Computed values

* a-Si₂₅Te₇₅ (at.%): r2SCAN+rVV10 (remark: a learned potential made the glass) mass density 4.73 g cm⁻³
* Cs₄Pt₃O₃(TeO₃)₂ in P31m: r2SCAN+rVV10 ρ 7.10 g cm⁻³, decomposition energy ΔE_d (compound minus competing phases) 136 meV/atom, cohesive energy E_c 4.06 eV per atom
* PbTa₂S₄ in R32: r2SCAN+rVV10 ρ 7.93 g cm⁻³, decomposition energy ΔE_d (compound minus competing phases) 59 meV/atom, cohesive energy E_c 5.67 eV per atom, total density of states (TDOS) at E_F 0.50 per eV per atom
* SrCa2Si2As4 in C2/c: DFT-r2SCAN ρ 3.86 g cm⁻³, decomposition energy ΔE_d (compound minus competing phases) 13 meV/atom, cohesive energy E_c 3.95 eV per atom
* SrMo₂O₆ in Fm3̄m: DFT-r2SCAN ρ 5.36 g cm⁻³, decomposition energy ΔE_d (compound minus competing phases) 74 meV/atom, cohesive energy E_c 5.82 eV per atom, total density of states (TDOS) at E_F 0.23 per eV per atom
* a-As₃₀Te₅₆Se₁₄ (at.%): r2SCAN+rVV10 (remark: a learned potential made the glass) mass density 5.32 g cm⁻³
* inverse spinel CuGa₂O₄ in Imma: r2SCAN+U+rVV10 ρ 6.26 g cm⁻³, decomposition energy ΔE_d (compound minus competing phases) 12 meV/atom; vs experimental value: CuGa2O4 (spinel, Fd-3m): density = 6.17 g/cm³ (X-ray density)
* LiPd₂O₄ in I4₁/amd: DFT-r2SCAN ρ 5.90 g cm⁻³, decomposition energy ΔE_d (compound minus competing phases) 71 meV/atom, cohesive energy E_c 3.87 eV per atom, total density of states (TDOS) at E_F 0.47 per eV per atom
* amorphous Hf50Ti26Si24 oxide: r2SCAN+rVV10 (remark: a learned potential made the glass) mass density 6.292 g cm⁻³, elastic modulus 114.772 GPa, mean cation coordination number 5.510, mean bond length ⟨d⟩ 1.974 angstrom, ΔE_f -3.408 eV per atom
* a-(Ta₂O₅)₀.₄₀₆(TiO₂)₀.₄₃₈(Nb₂O₅)₀.₁₅₆: r2SCAN+rVV10 (remark: a learned potential made the glass) mass density 5.951 g cm⁻³, elastic modulus 88.584 GPa, mean cation coordination number 5.546, mean bond length ⟨d⟩ 1.948 angstrom, ΔE_f -3.046 eV per atom
* Sr₂LaRhO₆ in P2₁/c: DFT-r2SCAN ρ 5.83 g cm⁻³
* Hf₂NiGe₂PS in P4/nmm: DFT-r2SCAN ρ 9.30 g cm⁻³, decomposition energy ΔE_d (compound minus competing phases) 47 meV/atom, cohesive energy E_c 5.47 eV per atom, total density of states (TDOS) at E_F 0.37 per eV per atom